At the r2SCAN+U level, monoclinic Li₃CuFe₂O₆ (space group #12) shows a convex hull distance ΔE_hull of 24 meV atom⁻¹ and a D_calc of 4.51 g/cm^3.